Simulation summary

PBE run on Au5Sn in R32, No. 155 finished: cell volume (hexagonal axes, Z = 3) = 339.9 Å³, volume per atom = 18.89 Å³